When orthorhombic CuHfSnS3 (#51) is calculated with r2SCAN+rVV10, the field gradient Vzz (Cu) is -2.87 ×10²¹ V/m², the field gradient's asymmetry (Cu) is 0.80, the quadrupole coupling size (Cu) is 15.3 MHz, the highest NQR line (Cu) is 8.42 MHz, the field gradient Vzz (Hf) is -7.16 ×10²¹ V/m² and the field gradient's asymmetry (Hf) is 0.25.
We ran DFT (r2SCAN) on TiAgIn2 (P4/mmm) and found that its field gradient Vzz (Ti) is -0.46 ×10²¹ V/m², its field gradient's asymmetry (Ti) is 0.00, its quadrupole coupling size (Ti) is 2.76 MHz, its highest NQR line (Ti) is 0.590 MHz, its field gradient Vzz (Ag) is 6.15 ×10²¹ V/m² and its field gradient's asymmetry (Ag) is 0.00.
We ran DFT (r2SCAN) on orthorhombic Hf2SeS2 (#71) and found that its field gradient Vzz (S) is 0.40 ×10²¹ V/m², its field gradient's asymmetry (S) is 0.97, its quadrupole coupling size (S) is 0.664 MHz and its highest NQR line (S) is 0.380 MHz.
When Ba3ZrNb5O12 (P4/nmm) is calculated with DFT (r2SCAN), the field gradient Vzz (Zr) is -5.34 ×10²¹ V/m², the field gradient's asymmetry (Zr) is 0.00, the quadrupole coupling size (Zr) is 22.7 MHz and the highest NQR line (Zr) is 6.82 MHz.